Simulation summary

Q: What does r²SCAN give for Ho2HgO4 (space group C2/m)?
A: The isochoric heat capacity (50 K) is 36.4 J/(mol K), the isochoric heat capacity (100 K) is 73.5 J/(mol K), the isochoric heat capacity (200 K) is 121.1 J/(mol K), the isochoric heat capacity (298 K) is 143.5 J/(mol K), the isochoric heat capacity (600 K) is 165.2 J/(mol K) and the isochoric heat capacity (1000 K) is 170.8 J/(mol K).

Task: estimate the r²SCAN result for iridium diselenide (IrSe<sub>2</sub>) (space group #12).
Answer: energy above hull 25 meV/atom, cohesive energy 4.45 eV/atom, states at Fermi level 0.22 per eV per atom, unenhanced Sommerfeld coefficient 1.59 mJ/(mol K²), density 9.93 g/cm³ and formation energy with spin-orbit coupling -0.386 eV/atom

Task: estimate the PET-MAD, harmonic, at constant volume, on a structure that the potential relaxed and DFT didn't result for Zn<sub>3</sub>BN<sub>3</sub> (space group #176).
Answer: harmonic heat capacity at 298 K by a learned potential 119.0 J/(mol K)

Task: estimate the r²SCAN result for ThOs<sub>2</sub>Ge<sub>2</sub> (space group #139).
Answer: energy above hull 11 meV/atom, cohesive energy 6.48 eV/atom, states at Fermi level 0.50 per eV per atom, unenhanced Sommerfeld coefficient 5.90 mJ/(mol K²), density 13.68 g/cm³ and formation energy with spin-orbit coupling -0.483 eV/atom

Task: estimate the PBEsol+DMFT result for BaPbRhGe<sub>2</sub> (space group #42).
Answer: electronic heat capacity coefficient γ 4.305 mJ/(mol K²)

Task: estimate the r²SCAN result for Ba<sub>5</sub>Al<sub>5</sub>Pb (space group #187).
Answer: vibrational entropy (50 K) 94 J/(mol K), vibrational entropy (100 K) 209 J/(mol K), vibrational entropy (200 K) 368 J/(mol K), vibrational entropy (298 K) 471 J/(mol K), vibrational entropy (600 K) 658 J/(mol K) and vibrational entropy (1000 K) 798 J/(mol K)

Task: estimate the r²SCAN result for FrInPb (space group #129).
Answer: energy above hull 14 meV/atom, states at Fermi level 0.27 per eV per atom, unenhanced Sommerfeld coefficient 1.89 mJ/(mol K²), density 7.25 g/cm³ and formation energy with spin-orbit coupling -0.311 eV/atom

Q: What does PBEsol+DMFT give for Nb<sub>5</sub>Mn<sub>4</sub>Ru (space group #123)?
A: The electronic heat capacity coefficient γ is 13.11 mJ/(mol K²).

Task: estimate the r2SCAN, harmonic result for CdGa<sub>2</sub>SiP<sub>4</sub> (space group #121).
Answer: ratio of the lowest phonon gap's upper edge to its lower (1 if there is no gap) by r2SCAN 1.11, zero-point energy by r2SCAN 47.9 meV per atom and vibrational entropy at 298 K by r2SCAN 207.2 J/(mol K)

Q: What does r²SCAN give for ScIrPdZn (space group F-43m)?
A: The energy above hull is 94 meV/atom, the cohesive energy is 4.95 eV/atom, the states at Fermi level is 0.27 per eV per atom, the unenhanced Sommerfeld coefficient is 2.56 mJ/(mol K²), the density is 11.1 g/cm³ and the formation energy with spin-orbit coupling is -0.749 eV/atom.

Q: What does r2SCAN+U give for SrCeI<sub>4</sub> (space group #15)?
A: The vibrational entropy (50 K) is 69.0 J/(mol K), the vibrational entropy (100 K) is 151.8 J/(mol K), the vibrational entropy (200 K) is 249.0 J/(mol K), the vibrational entropy (298 K) is 307.8 J/(mol K), the vibrational entropy (600 K) is 411.6 J/(mol K) and the vibrational entropy (1000 K) is 487.8 J/(mol K).

Q: What does r²SCAN give for Ag<sub>2</sub>Zn<sub>5</sub> (space group #12)?
A: The energy above hull is 34 meV/atom, the cohesive energy is 1.88 eV/atom, the states at Fermi level is 0.20 per eV per atom, the unenhanced Sommerfeld coefficient is 3.36 mJ/(mol K²) and the density is 8.66 g/cm³.

Task: estimate the r²SCAN result for Ti<sub>3</sub>SiO (space group #63).
Answer: vibrational entropy (50 K) 2.5 J/(mol K), vibrational entropy (100 K) 16.0 J/(mol K), vibrational entropy (200 K) 58.5 J/(mol K), vibrational entropy (298 K) 96.0 J/(mol K), vibrational entropy (600 K) 174.5 J/(mol K) and vibrational entropy (1000 K) 236.0 J/(mol K)

Q: What does r²SCAN give for Ti<sub>2</sub>InAl (space group #123)?
A: The energy above hull is 0.0 meV/atom, the cohesive energy is 4.19 eV/atom, the states at Fermi level is 0.72 per eV per atom, the unenhanced Sommerfeld coefficient is 6.76 mJ/(mol K²) and the density is 5.64 g/cm³.

Task: estimate the PBEsol+DMFT result for Hf<sub>4</sub>NiAs (space group #124).
Answer: electronic heat capacity coefficient γ 11.112 mJ/(mol K²)

Task: estimate the r²SCAN result for EuCoOS (space group P63mc).
Answer: isochoric heat capacity (50 K) 23.6 J/(mol K), isochoric heat capacity (100 K) 50.0 J/(mol K), isochoric heat capacity (200 K) 77.6 J/(mol K), isochoric heat capacity (298 K) 88.0 J/(mol K), isochoric heat capacity (600 K) 96.4 J/(mol K) and isochoric heat capacity (1000 K) 98.4 J/(mol K)

Q: What does PBEsol+DMFT give for Ir<sub>2</sub>CoNiAl<sub>4</sub> (space group #99)?
A: The electronic heat capacity coefficient γ is 17.728 mJ/(mol K²).

Q: What does r²SCAN give for MgAg14Sb (space group Amm2)?
A: The energy above hull is 46 meV/atom, the cohesive energy is 2.79 eV/atom, the states at Fermi level is 0.25 per eV per atom, the unenhanced Sommerfeld coefficient is 9.3 mJ/(mol K²), the density is 9.61 g/cm³ and the formation energy with spin-orbit coupling is -0.008 eV/atom.

Task: estimate the r²SCAN result for La<sub>5</sub>CoSn<sub>2</sub> (space group #55).
Answer: energy above hull 0.0 meV/atom, cohesive energy 4.46 eV/atom, states at Fermi level 0.45 per eV per atom, unenhanced Sommerfeld coefficient 8.40 mJ/(mol K²), density 6.48 g/cm³ and formation energy with spin-orbit coupling -0.598 eV/atom

Q: What does r²SCAN give for LaAg<sub>4</sub>Al (space group #65)?
A: The energy above hull is 7 meV/atom, the cohesive energy is 3.44 eV/atom, the states at Fermi level is 0.44 per eV per atom, the unenhanced Sommerfeld coefficient is 6.18 mJ/(mol K²) and the density is 8.01 g/cm³.

Task: estimate the r²SCAN result for Zr3RuIr2 (space group Cmmm).
Answer: energy above hull 81 meV/atom, cohesive energy 7.08 eV/atom, states at Fermi level 0.67 per eV per atom, unenhanced Sommerfeld coefficient 9.54 mJ/(mol K²), density 11.93 g/cm³ and formation energy with spin-orbit coupling -0.801 eV/atom

Q: What does PBEsol+DMFT give for WRu (space group #65)?
A: The electronic heat capacity coefficient γ is 2.340 mJ/(mol K²).

Q: What does r²SCAN give for MgFeRh<sub>4</sub>Ga<sub>2</sub> (space group #123)?
A: The energy above hull is 0.0 meV/atom, the cohesive energy is 4.89 eV/atom, the states at Fermi level is 0.15 per eV per atom, the unenhanced Sommerfeld coefficient is 2.88 mJ/(mol K²) and the density is 9.63 g/cm³.

Q: What does PBEsol+DMFT give for Mo3VTeSSe6 (space group Pm)?
A: The electronic heat capacity coefficient γ is 11.06 mJ/(mol K²).

Q: What does r²SCAN give for Sc<sub>6</sub>C<sub>2</sub>Se<sub>3</sub>S (space group #12)?
A: The energy above hull is 0.0 meV/atom, the cohesive energy is 5.78 eV/atom, the states at Fermi level is 0.34 per eV per atom, the unenhanced Sommerfeld coefficient is 9.7 mJ/(mol K²) and the density is 4.52 g/cm³.

Q: What does PBEsol+DMFT give for CaFePtSi<sub>2</sub> (space group #119)?
A: The electronic heat capacity coefficient γ is 6.415 mJ/(mol K²).

Q: What does PBEsol+DMFT give for CoAg<sub>3</sub>Al<sub>3</sub> (space group #160)?
A: The electronic heat capacity coefficient γ is 20.342 mJ/(mol K²).

Task: estimate the r²SCAN result for BaLa<sub>2</sub>F<sub>8</sub> (space group #12).
Answer: vibrational entropy (50 K) 34 J/(mol K), vibrational entropy (100 K) 102 J/(mol K), vibrational entropy (200 K) 230 J/(mol K), vibrational entropy (298 K) 323 J/(mol K), vibrational entropy (600 K) 505 J/(mol K) and vibrational entropy (1000 K) 642 J/(mol K)

Q: What does r2SCAN, quasi-harmonic to first order, at constant pressure, with the electrons' part, if any give for chalcopyrite zinc silicon arsenide (ZnSiAs2) (space group #122)?
A: The heat capacity at constant pressure at 300 K by r2SCAN is 90.4 J/(mol K).

Task: estimate the PBEsol+DMFT result for the (110) surface of Ti5Co3Al2 (space group P4/mmm) (4.0 Å film).
Answer: electronic heat capacity coefficient γ 35.17 mJ/(mol K²)

Task: estimate the r²SCAN result for Ca<sub>3</sub>AlN<sub>3</sub> (space group #14).
Answer: isochoric heat capacity (50 K) 16.8 J/(mol K), isochoric heat capacity (100 K) 55.3 J/(mol K), isochoric heat capacity (200 K) 110.6 J/(mol K), isochoric heat capacity (298 K) 137.2 J/(mol K), isochoric heat capacity (600 K) 163.1 J/(mol K) and isochoric heat capacity (1000 K) 170.1 J/(mol K)

Q: What does r2SCAN+rVV10 give for SnTeSe<sub>4</sub> (space group #10)?
A: The vibrational entropy (50 K) is 39.6 J/(mol K), the vibrational entropy (100 K) is 102.0 J/(mol K), the vibrational entropy (200 K) is 191.4 J/(mol K), the vibrational entropy (298 K) is 247.8 J/(mol K), the vibrational entropy (600 K) is 350.4 J/(mol K) and the vibrational entropy (1000 K) is 426.6 J/(mol K).